{"formula": "(10-11) SrMg2As2 surface", "sg": "P-3m1, trigonal", "case": "10.1 Å slab", "xc": "HISS", "remark": "doubtful: it includes the strain energy of another functional's geometry", "surface formation energy [J/m²]": 0.5}
{"formula": "ScNi3", "sg": "Pm-3m", "case": "(111) surface", "xc": "r2SCAN meta-GGA", "surface formation energy [J/m²]": 2.0}